{"formula": "La4SiN2", "sg": "Cmcm", "xc": "r²SCAN", "elastic tensor component C11 [GPa]": 124, "elastic tensor component C12 [GPa]": 46.1, "elastic tensor component C13 [GPa]": 58.5, "elastic tensor component C22 [GPa]": 118, "elastic tensor component C23 [GPa]": 58.3, "elastic tensor component C33 [GPa]": 126}
{"formula": "Hf10C9", "sg": "C2/c", "xc": "r²SCAN", "elastic tensor component C46 [GPa]": -7.6}
{"formula": "Ag6AsF12", "sg": "R-3", "xc": "r²SCAN", "elastic tensor component C11 [GPa]": 57.1, "elastic tensor component C12 [GPa]": 49.7, "elastic tensor component C13 [GPa]": 35.1, "elastic tensor component C33 [GPa]": 48.8, "elastic tensor component C44 [GPa]": 0.0, "elastic tensor component C14 [GPa]": 0.4}
{"formula": "Ni5Si", "sg": "C2/m", "xc": "r²SCAN", "elastic tensor component C11 [GPa]": 343, "elastic tensor component C12 [GPa]": 198, "elastic tensor component C13 [GPa]": 140, "elastic tensor component C22 [GPa]": 302, "elastic tensor component C23 [GPa]": 186, "elastic tensor component C33 [GPa]": 368}